{"formula": "Pb3SnS4", "sg": "Amm2", "xc": "DFT-LDA", "wavenumber of the lowest-lying optical phonon at the Brillouin zone centre (negative if imaginary) [cm-1]": 31.58}
{"formula": "Ga2GeSb2Te7", "sg": "P-3m1", "xc": "rVV10", "wavenumber of the lowest-lying optical phonon at the Brillouin zone centre (negative if imaginary) [cm-1]": -65.34}
{"formula": "RbLiTeI6", "sg": "P312", "xc": "r2SCAN meta-GGA", "wavenumber of the lowest-lying optical phonon at the Brillouin zone centre (negative if imaginary) [cm-1]": 22.20, "average ε∞": 4.274, "static refractive index n(0) averaged over directions": 2.067, "birefringence Δn (ne − no)": -0.302}
{"formula": "bismuth tellurium chloride (BiTeCl)", "sg": "P63mc", "xc": "rev-vdW-DF2", "wavenumber of the lowest-lying optical phonon at the Brillouin zone centre (negative if imaginary) [cm-1]": 20.25, "mean phonon thermal conductivity κph at a temperature of 300 K [W/m-K]": 2.376, "κph(300 K) perpendicular to the c axis [W/m-K]": 3.194, "phonon thermal conductivity along the c-axis at 300 K [W/m-K]": 0.741, "Tr(κL)/3 at 300 K with zero isotopic mass variance [W/m-K]": 2.388}
{"formula": "SnHfSi2O7", "sg": "C2", "xc": "DFT (PBEsol)", "wavenumber of the lowest-lying optical phonon at the Brillouin zone centre (negative if imaginary) [cm-1]": 48.86, "average ε∞": 4.129, "static refractive index n(0) averaged over directions": 2.032}
{"formula": "SrMg2Bi2", "sg": "I4/mmm", "case": "+2% (001) biaxial strain", "xc": "optB88-vdW", "wavenumber of the lowest-lying optical phonon at the Brillouin zone centre (negative if imaginary) [cm-1]": 44.38}
{"formula": "ordered Hf0.5Ti0.5Ru", "sg": "Fm-3m", "xc": "SevenNet-0 (machine-learned potential)", "wavenumber of the lowest-lying optical phonon at the Brillouin zone centre (negative if imaginary) [cm-1]": 91.95}
{"formula": "In3GaAs3Sb", "sg": "Pm", "case": "+0.75% [001] uniaxial strain", "xc": "PET-OMat-S (machine-learned potential)", "wavenumber of the lowest-lying optical phonon at the Brillouin zone centre (negative if imaginary) [cm-1]": 32.83}